In5LiO8(110) surface [F-43m]
functional: DFT (r2SCAN)
surface energy: 1.1 J/m2